Simulation summary

DFT-r2SCAN gives tetragonal yttrium silver antimonide YAgSb2 (space group P4/nmm, #129) a formation energy per atom of -0.70 eV atom⁻¹.
DFT-r2SCAN gives hexagonal hafnium chromium carbide HfCrC (space group P-62m, #189) a formation energy per atom of -0.22 eV atom⁻¹.
DFT-PBEsol predicts that monoclinic lead titanium tin oxide Pb3Ti2SnO9 (space group Cm, #8) has a formation energy per atom of -2.10 eV atom⁻¹.
r²SCAN+D4 predicts that orthorhombic CsRb3P2Cl10 (space group Pmm2, #25) has a formation energy per atom of -1.53 eV atom⁻¹.
DFT-HSE06 predicts that tetragonal Ti2IrRh5 intermetallic (space group I4/mmm, #139) (remark: doubtful: it includes the strain energy of another functional's geometry) has a formation energy per atom of -0.81 eV atom⁻¹.
DFT-r2SCAN gives orthorhombic YBO3 (space group Cmcm, #63) a formation energy per atom of -3.31 eV atom⁻¹.
HSE06+D3 gives triclinic BaSb2F12 (space group P-1, #2) a formation energy per atom of -2.77 eV atom⁻¹.
r²SCAN+rVV10 gives a random alloy of W0.5Ta0.5S2 (space group R3m) a formation energy per atom of -1.06 eV atom⁻¹.